Simulation summary

Within r²SCAN+U, Pb8BeMn8O11(BO3)7 [P1] (remark: the magnetic order is undecided) is found to have a total magnetic moment of 31.00 μB/formula unit.

BaPd2InF [#129] was studied in r²SCAN+rVV10, where its net moment per formula unit equals 0.00 μB.

Within HSE, SiTe8S7O32 [P1] is found to have a magnetic moment of 0.00 μB per formula unit.

Within r²SCAN+rVV10, NaNbCl6 [#146] is found to have a net magnetic moment of 0.00 μB/formula unit.

Within r²SCAN, wurtzite GaP [P63mc] is found to have a net moment of 0.00 μB/formula unit.

Mn2PI [#164] was studied in r²SCAN+rVV10, where its total magnetization per formula unit equals 0.00 Bohr magnetons.

Within r²SCAN, Hf4MnZn3 [#123] is found to have a total magnetization per formula unit of 0.00 Bohr magnetons.

Within r²SCAN, RhCoAl2 [#123] (remark: doubtful) is found to have a total spin moment per formula unit of 0.26 μB.

K2AgP [#63] was studied in HSEsol, where its magnetic moment per formula unit equals 0.00 μB.

Within r²SCAN+SOC, LuVNO [#123] is found to have a total spin moment of 0.00 μB per formula unit.

Sr3Pd4As4 [#71] was studied in r²SCAN, where its total spin moment equals 0.00 μB per formula unit.

Within r²SCAN, LaLuMgIn [F-43m] is found to have a total magnetization per formula unit of 0.00 Bohr magnetons.